Computed values

formula, symmetry, system, method, remark, result
alpha-tellurium(IV) oxide, -, Sn replacing Te, HSE06, further charges may be stable, emission width at 300 K (hole capture at charge -1) 0.68 eV
trigonal SnSrTeO6, P312, F replacing O, r²SCAN with HSE06 band edges, -, emission width at 300 K (hole capture at charge 0) 0.81 eV
BaGeOF4, Pbcm, F on O's site, r²SCAN with HSE06 band edges, -, emission width at 300 K (hole capture at charge -1) 0.87 eV
ZB gallium monoarsenide, -, Sn replacing As, DD-RSH-CAM, -, emission width at 300 K (electron capture at charge 0) 0.27 eV
zircon-type yttrium vanadate, -, H at an interstitial site, r²SCAN with HSE06 band edges, -, emission width at 300 K (hole capture at charge 0) 0.75 eV
β-trisilicon tetranitride, P63/m, Ag replacing Si, DD-RSH-CAM, -, emission width at 300 K (hole capture at charge -3) 0.65 eV
orthorhombic VCa2O4Cl, Pbcm, S replacing Cl, r²SCAN with HSE06 band edges, -, emission width at 300 K (hole capture at charge -1) 0.56 eV
pseudowollastonite (CaSiO3), C2/c, "O vacancy, site 8f at 0.15 0.15 0.19", r²SCAN with HSE06 band edges, further charges may be stable, emission width at 300 K (electron capture at charge +1) 0.85 eV
zinc-blende GeSi, F-43m, Cr on Ge's site, r²SCAN with HSE06 band edges, -, emission width at 300 K (hole capture at charge -1) 0.24 eV
Sr2ScGaO5, Ima2, "N on O's site, site 4b at 0.25 0.66 0.34", r²SCAN with HSE06 band edges, -, emission width at 300 K (electron capture at charge 0) 0.63 eV
tetragonal ordered Mg0.25Cd0.75Te, I-42m, Cd-on-Te antisite defect, r²SCAN+rVV10 with HSE06 band edges, further charges may be stable, emission width at 300 K (hole capture at charge 0) 0.39 eV
cubic yttrium sesquioxide, -, Mg at an interstitial site, HSE06, further charges may be stable, emission width at 300 K (hole capture at charge +1) 0.68 eV
Cs2NaErCl6, Fm-3m, Er on Na's site, r²SCAN+rVV10 with HSE06 band edges, -, emission width at 300 K (hole capture at charge +1) 0.46 eV
monoclinic ordered Hf0.5Ti0.5O2, P2/c, "O monovacancy, at (x, y, z) = (0.24, 0.08, 0.59), Wyckoff 4g", r²SCAN with HSE06 band edges, further charges may be stable, emission width at 300 K (hole capture at charge +1) 0.62 eV
tetragonal Li8N2Te, I41md, F replacing Te, r²SCAN with HSE06 band edges, -, emission width at 300 K (hole capture at charge 0) 0.45 eV
VOF3, P21/c, "F vacancy, site 4e at 0.41 0.61 0.81", r²SCAN+rVV10 with HSE06 band edges, further charges may be stable, emission width at 300 K (hole capture at charge 0) 0.57 eV
orthorhombic AlGaZnO4, Imma, Zn monovacancy, r²SCAN with HSE06 band edges, -, emission width at 300 K (electron capture at charge -1) 0.73 eV
tetragonal ZnAl2Se4 (zinc aluminum selenide), I-4, "Zn-on-Al antisite defect, on the 2b lattice site at 0, 0, 0.5", r²SCAN with HSE06 band edges, further charges may be stable, emission width at 300 K (electron capture at charge 0) 0.40 eV
monoclinic ZrKCsS3, C2/c, "S monovacancy, 4e Wyckoff site, (x, y, z) = (0, 0.79, 0.25)", r²SCAN+rVV10 with HSE06 band edges, further charges may be stable, emission width at 300 K (hole capture at charge +1) 0.46 eV
monoclinic TaON (tantalum oxide nitride), C2/m, "N monovacancy, on the 4i (0.05, 0, 0.86) site", r²SCAN with HSE06 band edges, further charges may be stable, emission width at 300 K (hole capture at charge +1) 0.56 eV
La3Ga5SnO14, P321, Al on Sn's site, r²SCAN with HSE06 band edges, "further charges may be stable; By its imaginary polar vibration the perfect crystal would distort at 0 K, and these numbers are for the undistorted form", emission width at 300 K (electron capture at charge 0) 0.70 eV
tetragonal Nd4Na5Si4O16F, I-4, Mg replacing Nd, r²SCAN with HSE06 band edges, further charges may be stable, emission width at 300 K (electron capture at charge 0) 0.80 eV
Te2O3F2, P-1, interstitial H, r²SCAN+rVV10 with HSE06 band edges, -, emission width at 300 K (hole capture at charge 0) 0.82 eV
cubic ordered Mg0.75Hg0.25S, P-43m, Hg monovacancy, r²SCAN with HSE06 band edges, further charges may be stable, emission width at 300 K (electron capture at charge -1) 0.42 eV